Simulation summary

| formula | symmetry | case | method | result |
|---|---|---|---|---|
| Cu6Se2S | C2/m, #12 | - | r²SCAN | density of states at the Fermi level 0.11 per eV per atom |
| LiBaAs | P-6m2, #187 | point defect Ba_Li, in the growth limit that most favours this defect | r²SCAN+rVV10 with HSE06 band edges | formation energy for EF in the middle of the band gap 1.40 eV |
| Sn2TaS2 | P6_3/mmc, #194 | - | r²SCAN+rVV10 | average Bader volume per Sn atom 27.7 Å^3; average Bader volume per Ta atom 12.7 Å^3; average Bader volume per S atom 22.3 Å^3 |
| Zr3Si2As4 | Pmm2, #25 | - | r²SCAN | atomic volume 18.4 Å³/atom |
| AgZn2 | P-3m1, #164 | - | AM05 | frequency of the lowest Γ-point optical mode (negative values denote imaginary frequencies) 80.48 cm^-1 |
| BaSrAg2Te2F2 | P4mm, #99 | - | r²SCAN | Kurtz–Perry effective second-harmonic generation coefficient dKP 3.00 pm/V; largest nonlinear optical coefficient d with fundamental and second harmonic polarised in the same direction 3.49 pm/V; nonlinear optical Miller delta δM 0.029 pm/V |
| Ca3Ni6PtB2 | R-3m, #166 | - | r²SCAN | principal component of the electric field gradient at the nickel site -1.96 ×10²¹ V/m²; Ni quadrupolar asymmetry parameter ηQ 0.78; abs(CQ) for Ni 7.68 MHz; max. NQR freq. (Ni) 4.21 MHz; principal component of the electric field gradient at the boron site -0.41 ×10²¹ V/m²; B quadrupolar asymmetry parameter ηQ 0.00 |
| Y4MgV3O12 | P-1, #2 | - | r²SCAN+U | bulk modulus divided by modulus of rigidity 2.03; longitudinal wave speed cL 7.56 km s⁻¹; transverse acoustic velocity 4.12 km s⁻¹; vm 4.60 km s⁻¹; Debye temperature TD 612 K; κph,min 1.8 W m⁻¹ K⁻¹ |
| CaPb2Sn3Te6 | C2/m, #12 | - | r²SCAN+rVV10 | Te 5s PDOS per atom integrated over occupied states 1.8; normalized first moment of the occupied Te 5s projected density of states about the VBM -11.11 eV; Te 5p PDOS per atom integrated over occupied states 4.5; normalized first moment of the occupied Te 5p projected density of states about the VBM -2.46 eV |
| Ca3Mg3InGa2 | P-62m | - | r²SCAN | principal component of the electric field gradient at the calcium site -1.13 ×10²¹ V/m²; Ca quadrupolar asymmetry parameter ηQ 0.99; abs(CQ) for Ca 1.12 MHz; max. NQR freq. (Ca) 0.214 MHz; principal component of the electric field gradient at the magnesium site 0.65 ×10²¹ V/m²; Mg quadrupolar asymmetry parameter ηQ 0.25 |
| Ca3W2P6 | I4/mmm, #139 | - | HSE06 | frequency of the lowest Γ-point optical mode (negative values denote imaginary frequencies) -203.4 cm^-1 |
| Zr2Co3Al | P6_3/mmc, #194 | - | r²SCAN | spectral reflectance R(λ) at 450 nm 60 %; spectral reflectance R(λ) at 550 nm 61 %; spectral reflectance R(λ) at 633 nm 60 %; spectral reflectance R(λ) at 650 nm 61 % |